[DFT (r2SCAN)] LaAu2Zn3 in P6/mmm: electric field gradient Vzz at La = 10.4 ×10²¹ V/m², ηQ(La) = 0.00, modulus of the lanthanum nuclear quadrupole coupling e²Qq/h = 51.7 MHz, highest ν_NQR(La) = 11.1 MHz, electric field gradient Vzz at Zn = -3.62 ×10²¹ V/m², ηQ(Zn) = 0.64
[hybrid DFT (HSE06)] ZrMo₂O₈ in C2/m, missing O atom, lattice site 4i, frac. coords [0.16, 0, 0.28] (remark: further charges may be stable): zero-phonon energy for hole capture at a centre of charge +1 = 3.51 eV, relaxation energy for hole capture in charge state +1 = 1.21 eV, average phonon energy ⟨ħω⟩ for hole trapping at a defect of charge +1 = 87 meV, lower bound on the Huang–Rhys factor S for hole capture in charge state +1 = 13.8, ΔEb (classical, nonradiative hole capture, q = +1) = 1.10 eV, emission peak energy for radiative hole capture in charge state +1 = 2.31 eV
[B1WC] half-Heusler TiPtGe in F-43m, +1.5% uniaxial strain along [110], other dimensions held: calculated lowest direct band-gap energy E_dir = 2.621 eV
[r2SCAN+rVV10] AsBr₅Cl₆ in P1̄: distance between the nearest arsenic and chlorine atoms = 2.22 angstrom, shortest Br–Br bond length = 2.42 angstrom
[DFT (r2SCAN)] SrCaPtGa in Amm2: σ_abs/V for a small spherical nanoparticle in water at λ = 400–700 nm = 28 μm²/μm³, σ_abs/V for a small spherical nanoparticle in water at λ = 700–1350 nm = 8.7 μm²/μm³
[hybrid DFT (HSE06)] cubic BAs, H-H pair (Hᵢ–Hᵢ) (remark: shallow levels aren't counted): q (only stable state) = 0 e
[DFT (r2SCAN)] Sr4Pt2Ag in Cm: electron occupation of the 5d subshell per platinum atom = 9.6, EF-referenced center of mass of the occupied Pt 5d partial DOS = -2.71 eV, electron occupation of the 4d subshell per silver atom = 9.9, EF-referenced center of mass of the occupied Ag 4d partial DOS = -5.06 eV
[DFT (r2SCAN)] BaRh₂GeP in I4mm: σ_abs/V for a small spherical nanoparticle in water at λ = 400–700 nm = 18 μm²/μm³, σ_abs/V for a small spherical nanoparticle in water at λ = 700–1350 nm = 7.3 μm²/μm³
[hybrid DFT (HSE06)] wurtzite GaN in P63mc, Al on Ga's site next to a vacancy of N: metastable (+3/+2) CTL above the VBM = 0.61 eV, metastable (+3/+2) CTL below the CBM = 2.58 eV, metastable (+2/+1) CTL above the VBM = 0.44 eV, metastable (+2/+1) CTL below the CBM = 2.76 eV
[Stillinger-Weber (force field)] Zn₄S₂SeTe in Pm, -2.4% biaxial strain parallel to (001): strain energy per atom = 12.67 meV atom⁻¹, average in-plane stress (σxx + σyy)/2 (tensile > 0) = -3.751 GPa
[r2SCAN+rVV10] Rb4Cd3SnCl12 in Im-3m: electric field gradient Vzz at Sn = 0.00 ×10²¹ V/m²
[DFT (r2SCAN)] Ca₃Au₂Ga₇ in R3̄m: shear modulus = 34.6 GPa, Young's modulus E = 88.9 GPa, Poisson ratio = 0.28, mass per unit volume = 7.06 g/cm3, bulk modulus (K) = 68.5 GPa, elastic anisotropy (universal index) = 0.19
[DFT (r2SCAN)] Ta₂FeCo₉ in P4/mmm: CIELAB lightness L* = 83, redness (a*) = 1, colour coordinate b* = 1, metric chroma C*ab = 2
[r2SCAN+U] BaMoF₆ in P1̄: C45 = 4.6 GPa, C46 = 3.6 GPa, C56 = 5.1 GPa
[DFT (r2SCAN)] ferberite (FeWO₄) (remark: doubtful: two programs disagree under PBEsol): reflectance at 589 nm = 14.91 %, refractive index n (λ = 589 nm) = 2.243, imaginary part of the refractive index at 589 nm = 0.164, imaginary part of the refractive index at 193 nm = 1.165; vs experimental value: refractive index 2.4 (ferberite, at 671 nm)
[HSE06 + spin-orbit coupling] MgAl2Si6O16 in P1, electrons: Seebeck coefficient S at T = 900 K and doping concentration 1e+18 cm⁻³ = -555 uV/K, Seebeck coefficient S at T = 900 K and doping concentration 1e+19 cm⁻³ = -358 uV/K, Seebeck coefficient S at T = 900 K and doping concentration 1e+20 cm⁻³ = -172 uV/K
[r2SCAN+D3(BJ)-ATM] Ag2TeI4 in I4/m, +1.6% biaxial strain in the (100) plane, other dimensions held: strain energy per atom = 2.045 meV atom⁻¹, average in-plane stress (σxx + σyy)/2 (tensile > 0) = 0.545 GPa
[DFT (r2SCAN)] SrAu₂GaSn in P4/nmm: mass per unit volume = 9.59 g/cm3
[DFT (r2SCAN)] Sr₂Pd₃CuGe₄ in P4̄m2: electric field gradient Vzz at Sr = -1.09 ×10²¹ V/m², ηQ(Sr) = 0.72, modulus of the strontium nuclear quadrupole coupling e²Qq/h = 8.06 MHz, highest ν_NQR(Sr) = 1.28 MHz, electric field gradient Vzz at Cu = 0.68 ×10²¹ V/m², ηQ(Cu) = 0.00
[DFT (r2SCAN)] NbRh₄In₃ in I4/mmm: shear modulus = 73.1 GPa, Young's modulus E = 194 GPa, Poisson ratio = 0.32, mass per unit volume = 10.8 g/cm3, bulk modulus (K) = 183 GPa, elastic anisotropy (universal index) = 0.36
[r2SCAN+U] CoMnGaO₄ in P4₁22: energy above the convex hull = 19 meV atom⁻¹, mass per unit volume = 5.53 g/cm3
[r2SCAN+rVV10] Rb₂Cr₂UTe₆ in C2/m: hole mass along the b-axis = 0.50 m_e, m*h,a = 4.0 m_e
[r2SCAN+rVV10] Cs₉GaO₄ in I4/mcm: modulus of the oxygen nuclear quadrupole coupling e²Qq/h = 3.22 MHz, highest ν_NQR(O) = 0.962 MHz
[r2SCAN+rVV10] cubic TbNiSb(100) on a cubic SrZrO₃(100) substrate: work of separation W_sep = 1.57 J/m^2, shortest nearest-neighbor distance across the interface = 1.91 angstrom, interfacial dipole energy = 1.46 eV
[DFT (r2SCAN)] Pd₅SiBi in P4/mmm: atomic volume = 16.4 Å3/atom
[DFT (r2SCAN)] K₂PbO₂ in P1̄: effective mass of holes at an angle of 10° to [11̄0] = 2.0 m_e, effective mass of holes at an angle of 8° to [011] = 4.6 m_e, effective mass of holes at an angle of 21° to [111̄] = 12 m_e
[r2SCAN+rVV10 with HSE06 band edges] C49 ZrSi₂(001)/orthorhombic Al₄CO₄(010) (remark: this method failed a lab check: a barrier's change between two metals on one substrate): n-type SBH = 1.54 eV, p-type SBH = 3.67 eV
[DFT (r2SCAN)] Cs₂CuNbTe₄ in Fddd: lattice thermal conductivity κa at room temperature from r2SCAN BTE calculations = 0.79 W/mK, κ_lat,b (300 K, BTE, r2SCAN) = 0.33 W/mK, κL along c at room temperature (r2SCAN-BTE) = 0.20 W/mK, phonon mean free path at which the normalized cumulative κL reaches 0.5 (BTE with r2SCAN, T = 300 K) = 9.5 nm, Tr(κL)/3 of the isotopically pure material at room temperature (BTE, r2SCAN functional) = 0.44 W/mK, 4ph scattering rate Γ_4ph normalised by the total rate for heat-carrying modes at room temperature (BTE with r2SCAN force constants) = 16.4 %
[DFT (r2SCAN)] CaB₂C₆ in Amm2: heat of formation = -0.21 eV/atom
[DFT (r2SCAN)] Mg₄VPd₁₅ in P4/mmm: shortest Pd–Pd bond length = 2.71 angstrom, distance between the nearest vanadium and palladium atoms = 2.71 angstrom, distance between the nearest magnesium and palladium atoms = 2.77 angstrom
[DFT (r2SCAN)] CaCuIn₂ in Cmcm: resistivity–mean free path product along the worst axis = 23.6 ×10⁻¹⁶ Ω m²
[DFT (r2SCAN)] Ti₃VFe₂ in P4/mmm: bulk modulus B0 = 162 GPa